## AlCuRu₂ (space group Pmmm)
LAK results
unit cell volume (Z = 1): 53.92 Å³

## 1T-TiSe₂ (space group P3̄m1)
AM05 results
unit cell volume (Z = 1): 66.12 Å³

## In₃PtIr₂Mg₃ (space group P6̄2m)
PET-OMat-S (machine-learned potential) results
unit cell volume (Z = 1): 164.7 Å³

## InV₂C (space group P6₃/mmc)
LAK results
unit cell volume (Z = 2): 109.9 Å³

## LiMg2AlSe4 (space group I-4)
optB88-vdW results
unit cell volume: 403.3 Å³
number of formula units Z: 2

## TiCu₂Fr₂Te₄ (space group C222)
PET-MAD-S 1.6+D3(BJ) (machine-learned potential) results
unit cell volume (Z = 2): 594.9 Å³

## SnNi₈Ca₃ (space group R3m)
r²SCAN results
unit cell volume (hexagonal axes): 525.2 Å³
number of formula units Z: 3
volume per atom: 14.59 Å³

## Pt₂Pd₆Nb (space group C2/m)
r²SCAN results
unit cell volume (Z = 2): 272.9 Å³

## Tl3U3ZrS8 (space group R-3m)
r2SCAN+rVV10 results
unit cell volume (hexagonal axes): 1229 Å³
number of atoms in the cell: 45

## AlInSb₂ (space group R3m)
PET-OMat-S (machine-learned potential) results
unit cell volume (hexagonal axes): 399.0 Å³
number of formula units Z: 3

## ordered PbZr₀.₅Ti₀.₅O₃ (space group Pmm2)
PBE results
unit cell volume: 139.6 Å³
number of atoms in the cell: 10

## Hf2WCu (space group P4/mmm)
vdW-DF-C09 results
unit cell volume: 69.16 Å³
number of formula units Z: 1

## wittichenite (Cu₃BiS₃)
r²SCAN results
unit cell volume (28 atoms): 538.4 Å³

## alpha-cristobalite SiO₂
r²SCAN results
unit cell volume: 172.6 Å³
number of atoms in the cell: 12
volume per atom: 14.39 Å³

## Mg₂CaS₃ (space group Immm)
r²SCAN results
unit cell volume: 233.9 Å³
number of formula units Z: 2

## GaIn₃Ir₄Ba₂ (space group P4̄m2)
r²SCAN results
unit cell volume: 228.5 Å³
number of formula units Z: 1
volume per atom: 22.85 Å³

## CoNiB (space group Fdd2)
PET-OMat-S (machine-learned potential) results
unit cell volume: 451.1 Å³
number of atoms in the cell: 48

## Al₂SSe₂ (space group I4₁md)
r2SCAN+D3(BJ) results
unit cell volume (20 atoms): 532.7 Å³

## InGaSbN (space group P4/nmm)
PBEsol results
unit cell volume: 160.0 Å³
number of formula units Z: 2

## Sn₂PdSrSi (space group I4mm)
MS1 results
unit cell volume (10 atoms): 233.6 Å³
volume per atom: 23.36 Å³

## Co₄Ba₃Si₁₆ (space group I4/mmm)
r²SCAN results
unit cell volume (46 atoms): 791.2 Å³

## ordered Mg₀.₅Zn₀.₅Sn₀.₅Si₀.₅N₂ (space group I4̄)
PBE results
unit cell volume: 196.6 Å³
number of atoms in the cell: 16

## ZrTa2Zn (space group Pmma)
r²SCAN results
unit cell volume (Z = 20): 1456 Å³
volume per atom: 18.20 Å³

## GaInMg₁₄ (space group P4/mmm)
r²SCAN results
unit cell volume: 351.2 Å³
number of formula units Z: 1

## InPdIrHf (space group F4̄3m)
HSE06 results
unit cell volume (Z = 4): 276.5 Å³

## BP (space group P6₃/mmc)
LDA results
unit cell volume: 39.83 Å³
number of formula units Z: 2

## α-Sn
PBE results
unit cell volume (8 atoms): 294.7 Å³
volume per atom: 36.84 Å³

## Ga₂PSb (space group P3m1)
PBE results
unit cell volume: 101.2 Å³
number of formula units Z: 1

## ScN (space group P-6m2)
LDA results
unit cell volume: 22.25 Å³
number of formula units Z: 1

## La3YbCu2O8 (space group P4mm)
r²SCAN results
unit cell volume (14 atoms): 191.7 Å³

## RhTlGeSeS₃ (space group R3̄)
r²SCAN results
unit cell volume (hexagonal axes, 42 atoms): 1105 Å³

## ordered CuAl₀.₅In₀.₅Se₂ (space group I4̄)
PBEsol results
unit cell volume: 363.1 Å³
number of atoms in the cell: 16